[r2SCAN+U+rVV10] RbNiIrCl6 (P312): magnetic moment at the Ni site = 1.68 μ_B, magnetic moment at the Cl site = 0.04 μ_B
[r2SCAN] V2CrRu (P4/mmm): magnetic moment at the V site = 0.77 μ_B, magnetic moment at the Cr site = -1.32 μ_B, magnetic moment at the Ru site = -0.32 μ_B